First-principles data

Compound & Symmetry & System & Method & Result \\
\hline
tetragonal Ag1 As1 Ga2 Te2 & I-4m2, No. 119 & - & DFT-PBEsol & elastic stiffness c44 26.08 GPa; Hill-averaged Poisson ratio 0.327; polycrystalline longitudinal elastic wave velocity v$_l$ 3.758 km/s; polycrystalline transverse sound velocity 1.907 km/s; θ$_D$ from elastic constants 211.2 K \\
tetragonal Co4 Rh1 & I4/m, No. 87 & - & DFT-r2SCAN & magnetization M 1.67 μB/atom \\
monoclinic Al11 La1 Pt1 & C2/m, No. 12 & - & DFT-r2SCAN & N(E$_F$) 0.41 per eV per atom \\
monoclinic Fe1 O6 Pu1 Sr2 & P2$_1$/c, No. 14 & - & r2SCAN+U & density-of-states mass of conduction electrons 18 mₑ; N$_c$ at room temperature 2e+21 per cm³; energy separation to the next conduction band of the same spin 0.00 eV; energy of the opposite-spin conduction band minimum above the CBM 0.51 eV; m$_h$* 3.1 mₑ; hole density-of-states effective mass 2.1 mₑ \\
film of Th$_2$N$_2$Te(101) on GaAs(111)B & - & - & r2SCAN+rVV10 & interfacial work of separation 1.35 J/m2; minimum interfacial distance 1.89 Å; dipole-induced potential shift at the interface -2.65 eV \\
triclinic C$_{14}$H$_{16}$Cl$_2$N$_2$O$_6$ & P-1, No. 2 & P = 8 GPa & HSE06+D3(BJ) & effective mass of electrons 4.03 mₑ \\
tetragonal Ni5 Ta1 Zn2 & I4/mmm, No. 139 & - & DFT-r2SCAN & Re ε$_r$ at 633 nm wavelength 5.6; imaginary part of the dielectric function at 633 nm 47 \\
monoclinic C$_{17}$H$_{19}$ClN$_2$O$_3$ & C2, No. 5 & - & r2SCAN+rVV10 shifted to the HSE06 gap & index of refraction at 40° to the a-axis for a wavelength of 589 nm 1.56; refractive index n$_b$ at 589 nm 1.89; refractive index (589 nm, 38° from c) 2.18 \\